1. Tl₃ScSe₃ (P2₁/m, #11): DFT-r2SCAN unit cell volume (Z = 2) 422.1 Å³